Computed values

Q: What does r2SCAN with HSE06 band edges give for a Sb contact to AlGaSb2 (001) (remark: this method failed a lab check: a barrier's change between two contacts on one III–V crystal; this method failed a lab check: a barrier's change between two nitrides or other such compounds on Si or Ge)?
A: The electron barrier is 0.455 eV and the hole barrier is 0.392 eV.

Task: estimate the r2SCAN with hybrid band edges result for the amorphous Ti0.3Si0.7O2/4H-SiC interface (remark: a learned potential made the glass; this method failed a lab check: barrier for electrons).
Answer: electron barrier 1.079 eV

Q: What does r2SCAN+rVV10 with HSE06 band edges give for P63/mmc Ti3SiC2(0001) on P63/mmc InSe(0001) (remark: this method failed a lab check: a barrier's change between two metals on one substrate)?
A: The electron barrier is 0.62 eV and the hole barrier is 0.50 eV.

Task: estimate the r2SCAN with HSE06 band edges result for an IrSi contact to AlGaN2 (10-10) (remark: this method failed its lab check).
Answer: electron barrier 1.60 eV and hole barrier 2.58 eV

Q: What does r2SCAN with HSE06 band edges give for Tb on CdZnTe2(001) (remark: this method failed a lab check: a barrier's change between two contacts on one III–V crystal; this method failed a lab check: a barrier's change between two nitrides or other such compounds on Si or Ge; 4f levels left out)?
A: The electron barrier is 0.0862 eV and the hole barrier is 1.39 eV.

Task: estimate the r2SCAN+rVV10 with HSE06 band edges result for Mo(110) on YAlO3(100) (orthorhombic perovskite structure).
Answer: electron barrier 2.99 eV

Q: What does r2SCAN+rVV10 with HSE06 band edges give for Fm-3m Au(110) on R-3m KSmS2(10-14) (remark: this method failed a lab check: a barrier's change between two metals on one substrate; 4f levels left out)?
A: The electron barrier is 0.990 eV and the hole barrier is 2.10 eV.

Q: What does r2SCAN+rVV10 with HSE06 band edges give for YGe3 (010) [Cmcm] on ScPO4 (110) [I41/amd] (remark: this method failed a lab check: a barrier's change between two metals on one substrate)?
A: The electron barrier is 1.14 eV and the hole barrier is 5.57 eV.

Q: What does r2SCAN with HSE06 band edges give for a Hf contact to 6H-SiC (000-1) (remark: this method failed its lab check)?
A: The electron barrier is 0.47 eV and the hole barrier is 2.44 eV.
In experiments on Hf on SiC (6H), the Schottky barrier for electrons is 0.97 eV ((0001) face, n-type, Si-face, as-deposited contact).

Task: estimate the r2SCAN with HSE06 band edges result for a HfSi2 contact to InAlP2 (001) (remark: this method failed a lab check: a barrier's change between two contacts on one III–V crystal; this method failed a lab check: a barrier's change between two nitrides or other such compounds on Si or Ge).
Answer: electron barrier 1.15 eV and hole barrier 1.08 eV

Task: estimate the r2SCAN with HSE06 band edges result for a PtCoO2 contact to Ga2AsP (001) (remark: this method failed its lab check).
Answer: electron barrier 0.91 eV and hole barrier 0.90 eV

Task: estimate the r2SCAN+rVV10 with HSE06 band edges result for the Zn (0001)/YOF (0001) (rhombohedral oxyfluoride type) interface.
Answer: electron barrier 2.85 eV